Calculated properties

Task: estimate the r2SCAN+U result for orthorhombic MgCoCrO4 [#74].
Answer: net moment per formula unit 0.00 μB

Task: estimate the r²SCAN result for FeCoSi [P63/mmc].
Answer: net moment per formula unit 3.27 μB

Q: What does PBEsol+SOC give for cubic Mn2CuSi [#216] (remark: doubtful; another spin order may be lower)?
A: The net moment per formula unit is 1.00 μB.

Task: estimate the DFT-LDA result for cubic NbCo4Pt [#216].
Answer: net moment per formula unit 3.59 μB